crystal  space group  case  theory  remark  result
C15 YCo$_{2}$  -  (111)-oriented surface, a half layer of Co termination above Y  r2SCAN  -  tensile surface stress τ averaged over in-plane directions 3.1 N/m
nickel hydrazinium sulfate  P-1  -  r2SCAN+U+rVV10 and HSE06  -  ε$_{inf}$ 2.59; lattice contribution to the static dielectric constant 3.51; refractive index 1.61; optical anisotropy Δn 0.020; reflectivity below the band gap 0.054; optical polarizability 17.1 Å³ per formula unit
Sr$_{6}$V$_{9}$O$_{2}$S$_{22}$  P-1  -  r2SCAN  -  C45 0.8 GPa; C46 0.1 GPa; C56 3.2 GPa
non-crystalline silicon boron magnesium oxynitride (B/(Si+B+Mg) = 0.21, Mg/(Si+B+Mg) = 0.16, N/(N+O) = 0.22)  -  -  r2SCAN  a learned potential made the glass  ε(0) 5.766
Zn$_{2}$MnWN$_{4}$  I-42m  -  r2SCAN  -  enthalpy of formation -0.5 eV atom⁻¹
CsBaUO$_{4}$  I4mm  -  r2SCAN+U  -  abs(m$_{spin}$) on U (SOC) 0.81 Bohr magnetons
Ba$_{2}$Pd$_{3}$Zn$_{5}$  Ibam  -  r2SCAN  -  DOS at E$_{F}$ 0.38 per eV per atom
Fe$_{2}$BP$_{3}$O$_{12}$  P6$_{3}$/m  -  vdW-DF-cx  -  local spin moment on Fe 3.75 Bohr magnetons
Mg$_{4}$W$_{2}$O$_{9}$  C2/c  -  r2SCAN+U  without LO-TO splitting  highest Γ-point phonon frequency 832 cm⁻¹
lead telluride  P6$_{3}$/mmc  p-type conduction  r2SCAN+SOC  The undoped crystal's own electrons and holes change the coefficient by 10 μV/K or more up to 10²⁰ per cm³ at 300 K, up to 10²¹ at 600 K and up to 10²¹ at 900 K, and the second set's often at heavier doping and lower temperature too. Those values hang on the overlap, and on giving electrons and holes the same relaxation time. r2SCAN can close a real gap. HSE06 gives these bands no gap  S (300 K, doping 1e+20 cm⁻³) 73 uV/K; S (300 K, doping 1e+21 cm⁻³) 67 uV/K
dehydroxylated pyrophyllite (Al2Si4O11)  P-1  +1.5% uniaxial strain along [010], other dimensions held  rVV10  -  wavenumber of the lowest-lying optical phonon at the Brillouin zone centre (negative if imaginary) 89.93 cm⁻¹
Mg$_{3}$Ag$_{3}$Al$_{2}$  Immm  -  r2SCAN  -  Fermi-level DOS projected onto Ag 4d orbitals (per eV per Ag atom) 0.035; Fermi-level DOS projected onto Al 3p orbitals (per eV per Al atom) 0.29